Computed values

* Cu3Sc (#223): r2SCAN partial DOS of Sc 3d states at EF per eV and Sc atom 0.035, partial DOS of Cu 3d states at EF per eV and Cu atom 0.009
* In4PdCa (#63): r2SCAN partial DOS of Ca 3d states at EF per eV and Ca atom 0.28, partial DOS of Pd 4d states at EF per eV and Pd atom 0.15, partial DOS of In 5s states at EF per eV and In atom 0.063, partial DOS of In 5p states at EF per eV and In atom 0.28
* Ca3Pt5Al6 (Pmmn): r2SCAN partial DOS of Ca 3d states at EF per eV and Ca atom 0.33, partial DOS of Pt 5d states at EF per eV and Pt atom 0.22, partial DOS of Al 3p states at EF per eV and Al atom 0.47
* LaCuAuGa2 (Imm2): r2SCAN partial DOS of La 5d states at EF per eV and La atom 1.12, partial DOS of La 4f states at EF per eV and La atom 0.095, partial DOS of Cu 3d states at EF per eV and Cu atom 0.14, partial DOS of Au 5d states at EF per eV and Au atom 0.11, partial DOS of Ga 4s states at EF per eV and Ga atom 0.050, partial DOS of Ga 4p states at EF per eV and Ga atom 0.44
* Nb6FeNi (Pm-3): r2SCAN partial DOS of Nb 4d states at EF per eV and Nb atom 0.88, partial DOS of Fe 3d states at EF per eV and Fe atom 0.73, partial DOS of Ni 3d states at EF per eV and Ni atom 1.08
* PdAg4Au7 (P-1): r2SCAN partial DOS of Pd 4d states at EF per eV and Pd atom 0.31, partial DOS of Ag 4d states at EF per eV and Ag atom 0.043, partial DOS of Au 5d states at EF per eV and Au atom 0.074
* NbTaSe4 (#187): r2SCAN+rVV10 partial DOS of Ta 5d states at EF per eV and Ta atom 0.83, partial DOS of Nb 4d states at EF per eV and Nb atom 0.56, partial DOS of Se 4p states at EF per eV and Se atom 0.10
* Pd4NiCa2As3 (#115): r2SCAN partial DOS of Ca 3d states at EF per eV and Ca atom 0.28, partial DOS of Ni 3d states at EF per eV and Ni atom 1.47, partial DOS of Pd 4d states at EF per eV and Pd atom 0.40, partial DOS of As 4s states at EF per eV and As atom 0.043, partial DOS of As 4p states at EF per eV and As atom 0.53
* Pt3Zn2Al (P-3m1): r2SCAN partial DOS of Pt 5d states at EF per eV and Pt atom 0.38, partial DOS of Zn 3d states at EF per eV and Zn atom 0.009, partial DOS of Al 3p states at EF per eV and Al atom 0.38
* Rh5Mg (#8): r2SCAN partial DOS of Rh 4d states at EF per eV and Rh atom 1.32
* La3Mg3Ni2 (C2/m): r2SCAN partial DOS of La 5d states at EF per eV and La atom 1.13, partial DOS of La 4f states at EF per eV and La atom 0.088, partial DOS of Ni 3d states at EF per eV and Ni atom 0.27
* Pt2PdYSi2 (#164): r2SCAN partial DOS of Y 4d states at EF per eV and Y atom 0.35, partial DOS of Pd 4d states at EF per eV and Pd atom 0.26, partial DOS of Pt 5d states at EF per eV and Pt atom 0.23, partial DOS of Si 3p states at EF per eV and Si atom 0.24
* Sc6GeAs2Se3 (#12): r2SCAN partial DOS of Sc 3d states at EF per eV and Sc atom 0.55, partial DOS of Ge 4s states at EF per eV and Ge atom 0.002, partial DOS of Ge 4p states at EF per eV and Ge atom 0.086, partial DOS of As 4s states at EF per eV and As atom 0.003, partial DOS of As 4p states at EF per eV and As atom 0.057, partial DOS of Se 4p states at EF per eV and Se atom 0.057
* In6SnBi (P4/mmm): r2SCAN partial DOS of In 5s states at EF per eV and In atom 0.15, partial DOS of In 5p states at EF per eV and In atom 0.24, partial DOS of Sn 5s states at EF per eV and Sn atom 0.068, partial DOS of Sn 5p states at EF per eV and Sn atom 0.56, partial DOS of Bi 6s states at EF per eV and Bi atom 0.038, partial DOS of Bi 6p states at EF per eV and Bi atom 0.48
* Ti2Nb6Pt (C2/m): r2SCAN partial DOS of Ti 3d states at EF per eV and Ti atom 1.44, partial DOS of Nb 4d states at EF per eV and Nb atom 0.90, partial DOS of Pt 5d states at EF per eV and Pt atom 0.23
* AgRh4Sr2Sb3 (#115): r2SCAN partial DOS of Sr 4d states at EF per eV and Sr atom 0.43, partial DOS of Rh 4d states at EF per eV and Rh atom 0.76, partial DOS of Ag 4d states at EF per eV and Ag atom 0.11, partial DOS of Sb 5s states at EF per eV and Sb atom 0.044, partial DOS of Sb 5p states at EF per eV and Sb atom 0.57
* Pt3PdLa3 (#44): r2SCAN partial DOS of La 5d states at EF per eV and La atom 0.78, partial DOS of La 4f states at EF per eV and La atom 0.074, partial DOS of Pd 4d states at EF per eV and Pd atom 0.20, partial DOS of Pt 5d states at EF per eV and Pt atom 0.17
* RuRh2In4 (I4/mmm): r2SCAN partial DOS of Ru 4d states at EF per eV and Ru atom 0.55, partial DOS of Rh 4d states at EF per eV and Rh atom 0.64, partial DOS of In 5s states at EF per eV and In atom 0.030, partial DOS of In 5p states at EF per eV and In atom 0.23
* Sc2ZrPt3 (Cmmm): r2SCAN partial DOS of Sc 3d states at EF per eV and Sc atom 0.64, partial DOS of Zr 4d states at EF per eV and Zr atom 1.13, partial DOS of Pt 5d states at EF per eV and Pt atom 0.30
* Pt4MgCa2Si3 (#115): r2SCAN partial DOS of Ca 3d states at EF per eV and Ca atom 0.40, partial DOS of Pt 5d states at EF per eV and Pt atom 0.36, partial DOS of Si 3p states at EF per eV and Si atom 0.58
* Ta4Nb5Mo (P4/mmm): r2SCAN partial DOS of Ta 5d states at EF per eV and Ta atom 1.10, partial DOS of Nb 4d states at EF per eV and Nb atom 1.05, partial DOS of Mo 4d states at EF per eV and Mo atom 0.72
* Al2IrNiCo2Mn2 (#115): r2SCAN partial DOS of Mn 3d states at EF per eV and Mn atom 0.35, partial DOS of Co 3d states at EF per eV and Co atom 0.28, partial DOS of Ni 3d states at EF per eV and Ni atom 0.11, partial DOS of Ir 5d states at EF per eV and Ir atom 0.33, partial DOS of Al 3p states at EF per eV and Al atom 0.13
* In2AgMg (#139): r2SCAN partial DOS of Ag 4d states at EF per eV and Ag atom 0.039, partial DOS of In 5s states at EF per eV and In atom 0.11, partial DOS of In 5p states at EF per eV and In atom 0.36
* Zr3Sb5 (#118): r2SCAN partial DOS of Zr 4d states at EF per eV and Zr atom 0.65, partial DOS of Sb 5s states at EF per eV and Sb atom 0.017, partial DOS of Sb 5p states at EF per eV and Sb atom 0.19